Calculated properties

AsP [C2/m, No. 12], As vacancy by r2SCAN+rVV10 with HSE06 band edges → E(−/0) - E_VBM 0.07 eV, E_CBM - E(−/0) 0.20 eV
brannerite-type zinc metavanadate, Ni substitutional on Zn by r2SCAN with HSE06 band edges → E(0/+) - E_VBM 1.06 eV, E_CBM - E(0/+) 2.76 eV, E(−/0) - E_VBM 3.21 eV, E_CBM - E(−/0) 0.60 eV
pseudobrookite-type aluminum titanate, Co substitutional on Ti by HSE06 (remark: further charges may be stable) → E(2−/−) - E_VBM 3.05 eV, E_CBM - E(2−/−) 1.70 eV
4H-silicon carbide [P63mc, No. 186], complex formed by a vanadium substitutional on Si and a C self-interstitial by HSE06 → E(−/0) - E_VBM 2.00 eV, E_CBM - E(−/0) 1.14 eV